DFT results

At the r2SCAN+rVV10 shifted to the HSE06 gap level, BaTe3S6 (Cmc21) shows a refractive index at 589 nm (along a) of 4.72, a refractive index at 589 nm (along b) of 3.55 and a refractive index at 589 nm (along c) of 4.06. At the r2SCAN+U shifted to the HSE06 gap level, MnSeO₄ (Pmn2₁, #31) shows a refractive index at 589 nm (along a) of 1.81, a refractive index at 589 nm (along b) of 1.87 and a refractive index at 589 nm (along c) of 1.87. At the r2SCAN+U shifted to the HSE06 gap level, Ca3MnFe2O8 (P21) shows a refractive index at 589 nm (along b) of 2.35, a refractive index at 589 nm (at 36° from a) of 2.36 and a refractive index at 589 nm (at 36° from c) of 2.37. According to r2SCAN+rVV10 shifted to the HSE06 gap, TlSr2YBr8 (P2/m) has a refractive index at 589 nm (at 44° from c) of 1.85, a refractive index at 589 nm (at 44° from a) of 1.87 and a refractive index at 589 nm (along b) of 1.90. In experiments on GeTe (R3m), the refractive index is 6 (polycrystal, 298 K, zero-frequency limit, electronic part only) and the refractive index is 6. At the r2SCAN+rVV10 shifted to the HSE06 gap level, GeTe (Pmmn, #59) shows a refractive index at 589 nm (along a) of 4.72, a refractive index at 589 nm (along b) of 2.60 and a refractive index at 589 nm (along c) of 5.73. At the r2SCAN+rVV10 shifted to the HSE06 gap level, KNaPb2Br6 (R3) shows a refractive index at 589 nm (across c) of 2.10 and a refractive index at 589 nm (along c) of 2.09. At the r2SCAN+rVV10 shifted to the HSE06 gap level, the rubidium zinc indium arsenide RbZnInAs₂ (C2/m, #12) shows a refractive index at 589 nm (along c) of 3.18, a refractive index at 589 nm (along b) of 3.40 and a refractive index at 589 nm (perpendicular to the bc plane) of 3.87. According to r2SCAN shifted to the HSE06 gap, the barium yttrium bismuth oxide Ba₂YBiO₆ (R3̄, #148) has a refractive index at 589 nm (across c) of 2.07 and a refractive index at 589 nm (along c) of 2.05. At the r2SCAN+rVV10 shifted to the HSE06 gap level, Tl2TaCl6 (C2/m) shows a refractive index at 589 nm (at 11° from c) of 1.93, a refractive index at 589 nm (at 25° from a) of 2.12 and a refractive index at 589 nm (at 23° from b) of 2.18. According to r2SCAN shifted to the HSE06 gap, the cesium lithium iron sulfide CsLiFeS₂ (Cmme, #67) has a refractive index at 589 nm (along a) of 3.09, a refractive index at 589 nm (along b) of 2.13 and a refractive index at 589 nm (along c) of 2.20. At the r2SCAN+U shifted to the HSE06 gap level, 6H-CsNiF3 (P63/mmc) shows a refractive index at 589 nm (across c) of 1.61 and a refractive index at 589 nm (along c) of 1.62. According to r2SCAN+rVV10 shifted to the HSE06 gap, RbGeNbS₅ (P1̄, #2) has a refractive index at 589 nm (at 53° from a) of 2.55, a refractive index at 589 nm (at 28° from b) of 2.83 and a refractive index at 589 nm (at 33° from c) of 3.14. At the r2SCAN shifted to the HSE06 gap level, the copper magnesium vanadium oxide CuMgV₂O₇ (P2/c, #13) shows a refractive index at 589 nm (nearly perpendicular to the bc plane) of 1.96, a refractive index at 589 nm (along b) of 2.15 and a refractive index at 589 nm (at 3° from c) of 2.20. At the r2SCAN+rVV10 shifted to the HSE06 gap level, SbTeAt (C2/m, #12) shows a refractive index at 589 nm (at 21° from c) of 3.93, a refractive index at 589 nm (at 60° from a) of 4.71 and a refractive index at 589 nm (along b) of 5.22. According to r2SCAN shifted to the HSE06 gap, NaTlRaO3 (C2/c) has a refractive index at 589 nm (at 5° from a) of 2.13, a refractive index at 589 nm (nearly perpendicular to the ab plane) of 2.18 and a refractive index at 589 nm (along b) of 2.24. According to r2SCAN shifted to the HSE06 gap, K₄Nb₈SiO₁₈(PO₄)₄ (P4̄m2, #115) has a refractive index at 589 nm (across c) of 2.07 and a refractive index at 589 nm (along c) of 1.87. At the r2SCAN+rVV10 shifted to the HSE06 gap level, Rb2HfBr2F4 (I4/mmm) shows a refractive index at 589 nm (across c) of 1.56 and a refractive index at 589 nm (along c) of 1.67. At the r2SCAN+rVV10 shifted to the HSE06 gap level, Ba₄Te₃F₂ (C2/m, #12) shows a refractive index at 589 nm (at 20° from c) of 2.33, a refractive index at 589 nm (along b) of 2.43 and a refractive index at 589 nm (at 52° from a) of 2.54. According to r2SCAN+rVV10 shifted to the HSE06 gap, MoH₂Br₈ (C2/m, #12) has a refractive index at 589 nm (at 16° from a) of 1.80, a refractive index at 589 nm (along b) of 1.54 and a refractive index at 589 nm (at 57° from c) of 2.70. According to r2SCAN+rVV10 shifted to the HSE06 gap, C₉H₁₀N₄S₂ (P1̄, #2) has a refractive index at 589 nm (at 34° from a) of 1.77, a refractive index at 589 nm (at 55° from b) of 1.87 and a refractive index at 589 nm (at 35° from b) of 1.97. According to r2SCAN shifted to the HSE06 gap, MnGa2S4 (Pm) has a refractive index at 589 nm (at 37° from c) of 2.45, a refractive index at 589 nm (along b) of 2.46 and a refractive index at 589 nm (at 37° from a) of 2.48. According to r2SCAN shifted to the HSE06 gap, the francium potassium fluoride FrK₂F₃ (P3̄m1, #164) has a refractive index at 589 nm (across c) of 1.50 and a refractive index at 589 nm (along c) of 1.49. At the r2SCAN+rVV10 shifted to the HSE06 gap level, the rubidium actinium neptunium telluride Rb₃AcNp₂Te₆ (C2/m, #12) shows a refractive index at 589 nm (nearly perpendicular to the ab plane) of 2.43, a refractive index at 589 nm (at 5° from a) of 2.76 and a refractive index at 589 nm (along b) of 3.11. According to r2SCAN+rVV10 shifted to the HSE06 gap, Hg2GeS (R3m) has a refractive index at 589 nm (across c) of 4.49 and a refractive index at 589 nm (along c) of 4.73.